First-principles data

- BaThN₂ (space group R3̄m, rhombohedral): r2SCAN+rVV10 cell volume V (hexagonal axes) 236.5 Å³, number of formula units Z 3, volume per atom 19.71 Å³
- Mg₄Rh₃Ni (space group R3̄m, rhombohedral): optB88-vdW cell volume V (hexagonal axes, Z = 3) 353.3 Å³, volume per atom 14.72 Å³
- NaSr₂AcSe₄ (space group P2/m, monoclinic): HSE06 volume of the conventional unit cell 245.2 Å³, number of atoms in the cell 8
- AuGaS₂ (space group I4̄2d, tetragonal): r2SCAN cell volume 337.9 Å³, number of atoms in the cell 16, volume per atom 21.12 Å³
- MnTcCl₆ (space group C2, monoclinic): r2SCAN+U+rVV10 unit cell volume 385.9 Å³, number of atoms in the cell 16, volume per atom 24.12 Å³
- Mg₂CdZnO₄ (space group I4̄2m, tetragonal): MACE-MPA-0+D3(BJ) (machine-learned potential) unit cell volume (16 atoms) 207.1 Å³, volume per atom 12.95 Å³
- Ge4Te3Se (space group R3m): PET-OMAD-S (machine-learned potential) cell volume (hexagonal axes) 611.2 Å³, number of formula units Z 3
- GaSb2BAs4 (space group P3m1): PET-OMAD-S (machine-learned potential) volume of the unit cell (Z = 1) 193.0 Å³
- LiAlO2 (space group I41/amd): PBE volume of the unit cell (Z = 4) 129.0 Å³, volume per atom 8.062 Å³
- TaV₂Co₅ (space group Cmmm, orthorhombic): PBEsol volume of the conventional unit cell 185.0 Å³, number of atoms in the cell 16, volume per atom 11.56 Å³
- TiNb2Ga (space group P42/mmc): r2SCAN unit cell volume (Z = 2) 135.0 Å³
- Al₂WO₆ (space group P4₂/mnm, tetragonal): r2SCAN+U cell volume V 173.2 Å³, number of atoms in the cell 18, volume per atom 9.620 Å³